Calculated properties

1. BaPdS2 in No. 63, barium interstitial, at the defect's most favorable μ limit: r2SCAN+rVV10 with HSE06 band edges (remark: further charges may be stable) formation energy with Fermi level at valence band top (charge +2) 1.30 eV